First-principles data

Q: What does GGA-PBEsol give for tetragonal Hf₃Ta₂Zr in P4/mmm, no. 123?
A: The frequency of the lowest Γ-point optical mode (negative values denote imaginary frequencies) is 58.76 cm-1.

Task: estimate the GGA-PBEsol result for tetragonal Rh₂InSi in P4/mmm, no. 123.
Answer: frequency of the lowest Γ-point optical mode (negative values denote imaginary frequencies) 76.50 cm-1, ρph(300 K) in the ab plane 16.96 uOhm cm, c-axis electron-phonon resistivity at 300 K 10.65 uOhm cm, λe-ph 0.320 and electronic mean free path at T = 300 K 11.63 nm